DFT results

With r²SCAN, we obtain for a configurationally random alloy of (YₓLa₁₋ₓ)₂O₃ (x = 0.896) (#206) a mixing energy of 10.2 meV/atom, an interaction parameter of 0.273 eV per shared site, a density of 5.14 g/cm³ and a volume above Vegard's law of 0.0 %.
Calculations on a configurationally random alloy of GeₓCd₁₋ₓSe (x = 0.875) (#62) with r2SCAN+rVV10 (remark: The cell didn't keep the structure that is given, since its atoms moved up to 1.0 Å from their sites, the atoms of one kind of site moved 0.71 Å together and it was strained by 10%, so its values are those of a distorted form) yield a mixing energy of 26.0 meV/atom, an interaction parameter of 0.476 eV per shared site, a density of 5.39 g/cm³ and a volume above Vegard's law of 0.7 %.
With r²SCAN, we obtain for a configurationally random alloy of Sr(InₓY₁₋ₓ)₂O₄ (x = 0.125) (#62) a mixing energy of 7.3 meV/atom, an interaction parameter of 0.234 eV per shared site, a density of 5.51 g/cm³ and a volume above Vegard's law of 0.1 %.
Calculations on a configurationally random alloy of CuAlₓB₁₋ₓSe₂ (x = 0.643) (#122) with r²SCAN yield a mixing energy of 23.8 meV/atom, an interaction parameter of 0.415 eV per shared site, a density of 5.08 g/cm³ and a volume above Vegard's law of 0.0 %.